First-principles data

C$_{4}$H$_{10}$CoKN$_{2}$O$_{7}$ in No. 13 was studied in r2SCAN+U+rVV10, where its d$_{interlayer}$ (bulk) equals 7.33 Å and its shortest interlayer contact distance d$_{min}$ equals 1.77 Å.
MnSe$_{4}$Te in No. 10 was studied in r2SCAN+rVV10, where its d$_{interlayer}$ (bulk) equals 5.85 Å and its shortest interlayer contact distance d$_{min}$ equals 3.44 Å.
Within r2SCAN+rVV10, C$_{19}$H$_{12}$CoN$_{4}$O$_{4}$ in No. 9 is found to have a d$_{interlayer}$ (bulk) of 11.73 Å and a shortest interlayer contact distance d$_{min}$ of 2.03 Å.
Within r2SCAN+rVV10, CaP$_{15}$ in No. 2 is found to have a d$_{interlayer}$ (bulk) of 11.03 Å and a shortest interlayer contact distance d$_{min}$ of 3.14 Å.